Calculations on famatinite InGa3As4 with optB88-vdW (remark: doubtful: the gap is so narrow that the bands may be crossed or inverted) yield a calculated band gap of 0.0 eV. When In0.25Ga0.75As (alloy, F-43m) is measured, the band gap is 1.18 eV (film, strained on GaAs, optical measurement).

Calculations on 1T-Nb2CS2 with r2SCAN+rVV10 yield a barrier to sliding of 1.58 meV/Å².

With r2SCAN, we obtain for tetragonal BePdS2 in P4_2/mmc a volume of 17 Å³/atom.

Calculations on orthorhombic NaCuZrSe3 in Cmcm with r2SCAN yield an electron effective mass of 0.65 m_e.

With GW (G0W0@r2SCAN), we obtain for cubic NaPF6 in Fm-3m a calculated band gap of 13.5 eV.

Calculations on rhombohedral Al2S3 in R-3c with rSCAN yield an electron effective mass of 0.51 m_e.

Calculations on rhombohedral CdAlSbS in R3m with r2SCAN+rVV10 with independent particles and HSE06's gap, at long wavelengths yield a long-wave birefringence by independent particles of 0.027 and a long-wave refractive index by independent particles of 2.72.

Calculations on orthorhombic NbO2I in Pnma with r2SCAN+rVV10, an upper bound yield a depth of the polar well of 0.0 meV per atom and a barrier to reversing the polarisation of 0.0 meV per atom.